Simulation summary

r²SCAN gives intermetallic YbCoGa5 in #123 a vibrational free energy (50 K) of 28 meV/atom, a vibrational free energy (100 K) of 24 meV/atom, a vibrational free energy (200 K) of 3 meV/atom, a vibrational free energy (298 K) of -28 meV/atom, a vibrational free energy (600 K) of -169 meV/atom and a vibrational free energy (1000 K) of -414 meV/atom.
r²SCAN predicts that the dysprosium rhenium oxide Dy3ReO7 in #20 has a vibrational free energy (50 K) of 61 meV/atom, a vibrational free energy (100 K) of 59 meV/atom, a vibrational free energy (200 K) of 48 meV/atom, a vibrational free energy (298 K) of 29 meV/atom, a vibrational free energy (600 K) of -66 meV/atom and a vibrational free energy (1000 K) of -247 meV/atom.
r²SCAN predicts that CaAgInF6 in P42nm has a vibrational free energy (50 K) of 42 meV/atom, a vibrational free energy (100 K) of 38 meV/atom, a vibrational free energy (200 K) of 20 meV/atom, a vibrational free energy (298 K) of -6 meV/atom, a vibrational free energy (600 K) of -129 meV/atom and a vibrational free energy (1000 K) of -350 meV/atom.
r²SCAN gives pyrochlore cadmium pyrotantalate a vibrational free energy (50 K) of 58 meV/atom, a vibrational free energy (100 K) of 55 meV/atom, a vibrational free energy (200 K) of 42 meV/atom, a vibrational free energy (298 K) of 20 meV/atom, a vibrational free energy (600 K) of -84 meV/atom and a vibrational free energy (1000 K) of -278 meV/atom.
r²SCAN gives the indium tin oxide In3SnO6 in #148 a vibrational free energy (50 K) of 53 meV/atom, a vibrational free energy (100 K) of 51 meV/atom, a vibrational free energy (200 K) of 40 meV/atom, a vibrational free energy (298 K) of 21 meV/atom, a vibrational free energy (600 K) of -78 meV/atom and a vibrational free energy (1000 K) of -267 meV/atom.
r2SCAN+rVV10 gives the strontium tin sulfide SrSnS2 in #14 a vibrational free energy (50 K) of 28 meV/atom, a vibrational free energy (100 K) of 24 meV/atom, a vibrational free energy (200 K) of 2 meV/atom, a vibrational free energy (298 K) of -30 meV/atom, a vibrational free energy (600 K) of -173 meV/atom and a vibrational free energy (1000 K) of -421 meV/atom.
r²SCAN gives nickel ditelluride in #205 a vibrational free energy (50 K) of 22 meV/atom, a vibrational free energy (100 K) of 17 meV/atom, a vibrational free energy (200 K) of -8 meV/atom, a vibrational free energy (298 K) of -44 meV/atom, a vibrational free energy (600 K) of -198 meV/atom and a vibrational free energy (1000 K) of -463 meV/atom.
r²SCAN gives the rubidium chromium selenide RbCrSe2 in #160 a vibrational free energy (50 K) of 26 meV/atom, a vibrational free energy (100 K) of 22 meV/atom, a vibrational free energy (200 K) of 0.0 meV/atom, a vibrational free energy (298 K) of -34 meV/atom, a vibrational free energy (600 K) of -179 meV/atom and a vibrational free energy (1000 K) of -431 meV/atom.